Formula	Space group	System	Method	Computed Kane energy at the minimum direct band gap [eV]
CdI2-type SiS2	P-3m1	gap: HSE06, wavelength: 589, thickness: 500	DFT (r2SCAN)	0.00
δ-GaSe	-	-	DFT (r2SCAN)	3.19